{"compound": "PbSe", "space_group": "I41/amd", "method": "r²SCAN+rVV10", "unit cell volume (32 atoms) [Å³]": 924.8}
{"compound": "MgIr2O6", "space_group": "P42/mnm", "method": "N12", "unit cell volume (Z = 2) [Å³]": 187.2}
{"compound": "BiScO3", "space_group": "Pm-3m", "method": "DFT (r2SCAN)", "unit cell volume [Å³]": 66.30, "number of formula units Z": 1}
{"compound": "Be5NbO6", "space_group": "C2/m", "method": "HISS", "unit cell volume [Å³]": 189.7, "number of atoms in the cell": 24}
{"compound": "CH5NO2", "space_group": "Pc", "method": "BEEF-vdW", "unit cell volume (Z = 2) [Å³]": 170.9}
{"compound": "Na3AlP2", "space_group": "Ibam", "method": "DFT (r2SCAN)", "unit cell volume [Å³]": 535.2, "number of atoms in the cell": 24}
{"compound": "Co2RhNi3Mg6", "space_group": "Immm", "method": "DFT (r2SCAN)", "unit cell volume [Å³]": 329.3, "number of atoms in the cell": 24}
{"compound": "BaSrPtZn", "space_group": "R3m", "method": "r²SCAN+rVV10", "unit cell volume (hexagonal axes, Z = 3) [Å³]": 414.7}
{"compound": "FeSi-type CrSi", "method": "PET-OMat-S (machine-learned potential)", "unit cell volume [Å³]": 96.60, "number of formula units Z": 4}
{"compound": "Bi3SbTe6", "space_group": "Pm", "method": "DFT (LDA)", "unit cell volume (10 atoms) [Å³]": 332.3, "volume per atom [Å³]": 33.23}
{"compound": "NiCu2Ru6", "space_group": "Immm", "method": "DFT (PBEsol)", "unit cell volume (Z = 2) [Å³]": 227.7}
{"compound": "BaPbTi2O6", "space_group": "P4/mmm", "method": "DFT (PBEsol)", "unit cell volume (Z = 1) [Å³]": 123.2}